{"formula": "monoclinic C10H12N6O", "sg": "C2/c", "xc": "r2SCAN+rVV10 shifted to the HSE06 gap", "index of refraction at 589 nm for light polarized 8° from the c-axis": 1.51, "refractive index for 589 nm light polarised parallel to the b-axis": 1.97, "refractive index at 589 nm nearly normal to the bc plane": 2.19}
{"formula": "monoclinic K3Fe(CN)6", "sg": "P21/c", "measured": "refractive index 1.569 (monoclinic)", "xc": "r2SCAN shifted to the HSE06 gap", "refractive index for 589 nm light polarised parallel to the b-axis": 1.62, "index of refraction at 589 nm for light polarized 32° from the c-axis": 1.63, "refractive index for 589 nm light polarised at an angle of 49° to the a-axis": 1.63}